First-principles data

Q: What does hybrid DFT (HSE06) give for rhombohedral B2 O6 Ti1 Zn1 (No. 148)?
A: The theoretical lowest direct bandgap is 4.45 eV.

Task: estimate the HSE06 with spin–orbit coupling result for electron transport in trigonal zinc(II) oxide (No. 156).
Answer: maximum power factor per unit relaxation time (PF/τ) at 300 K 2.0 ×10¹⁰ W/(m K² s), maximum power factor per unit relaxation time (PF/τ) at 600 K 5.6 ×10¹⁰ W/(m K² s) and maximum power factor per unit relaxation time (PF/τ) at 900 K 10 ×10¹⁰ W/(m K² s)

Task: estimate the DFT (r2SCAN) result for tetragonal Ru1 Sc2 Y1 (No. 123).
Answer: minimum Sc–Ru interatomic distance 2.76 Å and first-neighbor distance r(Y–Y) 3.26 Å

Task: estimate the DFT (r2SCAN) result for RbNa3Li12Si4O16 (I4/m) (at 600 K).
Answer: cubic anharmonic force as a percentage of the harmonic force at classical thermal displacements 23, percentage of the inverse lifetime of heat-carrying phonons due to four-phonon collisions 22 and Wigner coherence term as a percentage of total κL 49

Task: estimate the DFT (r2SCAN) result for hexagonal Ca1 H6 Ni2 (No. 191).
Answer: absolute value of eQV_zz/h at the nickel nucleus 37.0 MHz, highest-frequency Ni NQR line 18.5 MHz, Vzz(H) -0.56 ×10²¹ V/m², EFG asymmetry parameter η at the H site 0.61, absolute value of eQV_zz/h at the hydrogen nucleus 0.039 MHz and highest-frequency H NQR line 0.035 MHz

Task: estimate the DFT (r2SCAN) result for monoclinic Ba2 Ca4 Sr5 (No. 12).
Answer: 5p-projected electron count per Ba site in the occupied bands 6.0 and DOS-weighted average of E − EF over occupied Ba 5p states -14.54 eV

Q: What does r²SCAN+rVV10 give for tetragonal PrOCl(001) covered by cubic Ir(100) (remark: this method failed a lab check: work of separation)?
A: The interfacial work of separation is 0.78 J/m^2.

Q: What does PET-OMat-S (machine-learned potential) give for FePt2Ni (P4/mmm) (+1% biaxial strain in the (001) plane)?
A: The lowest zone-center optical phonon frequency (negative if imaginary) is 98.55 cm-1.